Simulation summary

crystal	symmetry	theory	energy separation between the two highest valence bands [eV]
rhombohedral lithium cerium selenide Li4Ce3Se8	R-3m, rhombohedral	r2SCAN+rVV10	0.12
BaB2C2	I4/mcm	r²SCAN	0.15
KAlCr2O8	P-3m1	r²SCAN	0.14
CsCa(CO3)F	P-62m	r²SCAN	0.68
rhombohedral PmCuPBr	R-3m, rhombohedral	r2SCAN+rVV10	0.00
monoclinic ZnAsF5	C2/c, monoclinic	r²SCAN	0.28
CaSO3	P21/c	r²SCAN	0.00
monoclinic thallium lead selenide Tl2Pb2Se3	C2/m, monoclinic	r2SCAN+rVV10	0.78
As2S5	Fdd2	r2SCAN+rVV10	0.00
orthorhombic KPSeS2	Immm, orthorhombic	r2SCAN+rVV10	0.00
monoclinic Sr3MgGe2O8	C2/c, monoclinic	r²SCAN	0.00
orthorhombic scandium(III) sulfide	Fddd, orthorhombic	r²SCAN	0.00